At the r²SCAN+rVV10 level, NiAl(110) in contact with baddeleyite-type ZrO₂(001) (remark: this method failed a lab check: a work of adhesion's change between two substrates) shows a work of separation of 1.26 J/m², a work of adhesion (at most twice the metal's surface energy) of 1.26 J/m² and a contact angle of 112 degrees. According to DFT-r2SCAN, the (110) surface of PdInSn (Fmmm) has a work function of 4.18 eV. At the DFT-HSE06 level, Sr2CoZnO2Se2 (P3m1) (-0.5% uniaxial strain along [11-20]) (remark: not the ground state; without LO-TO splitting) shows a highest zone-center phonon frequency of 630 cm-1. At the DFT-r2SCAN level, Sn₃Nb₁₂As (Pmmm) shows a states at the Fermi level per eV per atom of its element (Nb 4d) of 1.37, a states at the Fermi level per eV per atom of its element (Sn 5s) of 0.033, a states at the Fermi level per eV per atom of its element (Sn 5p) of 0.31, a states at the Fermi level per eV per atom of its element (As 4s) of 0.031 and a states at the Fermi level per eV per atom of its element (As 4p) of 0.16. According to r²SCAN+rVV10, Fe₃Zr₂Si (P6₃/mmc) (remark: doubtful: it includes the strain energy of another functional's geometry) has a formation energy of -0.48 eV/atom. At the r²SCAN+U level, W₃Ca₂O₈ (Cm) shows an energy above hull of 170 meV/atom and a density of 7.69 g/cm³. According to DFT-r2SCAN, BaKB₅O₉ (P2₁/c) (temperature: 300 K) has a lattice thermal conductivity of 1.5 W/(m K), an isotopically pure lattice thermal conductivity of 1.6 W/(m K), a lattice thermal conductivity in 100 nm grains of 1.4 W/(m K), a lattice thermal diffusivity of 0.83 mm²/s, an isochoric heat capacity of 1.86 MJ/(m³ K) and a heat capacity weighted anharmonic linewidth percent of frequency of 2.7. At the DFT (LDA) level, Ga₂ZrGe (P4/mmm) shows a lowest optical phonon at the zone centre (negative if imaginary) of 34.98 cm⁻¹. According to DFT-r2SCAN, TaCu₃TeSe₂S (Cm) has a powder d of 11.7 pm/V, a largest d with pump and harmonic polarised alike of 18.3 pm/V and a Miller ratio of 0.057 pm/V. At the r²SCAN+rVV10 level, ZnCaBaAs₂ (Cmc2₁) shows a hole mass (along c) of 0.25 m_e, a hole mass (along a) of 0.64 m_e and a hole mass (along b) of 1.6 m_e. According to r²SCAN+U, NpFe₂Na₂O₆ (Cm) has a hole mass (along b) of 28 m_e. At the DFT-r2SCAN level, amorphous As29Ge15S46Te10 (remark: a learned potential made the glass) shows a static dielectric constant of 9.360. At the DFT-PBEsol level, InGa₂ScN₄ (Pmm2) shows a theoretical smallest direct gap of 1.310 eV. According to DFT-r2SCAN, CuY₂LiSe₄ (Pmc2₁) has a density of 4.86 g/cm³, an energy above competing phases of 33 meV/atom and a cohesive energy of 4.64 eV/atom. At the DFT-r2SCAN level, ZnPdTi₄ (P4/mmm) shows a resistivity at 300 K (a) of 31 μΩ cm and a resistivity at 300 K (c) of 60 μΩ cm. At the r²SCAN+U level, MoMgCsF₆ (Imma) shows a net magnetic moment of 0.33 μB/atom.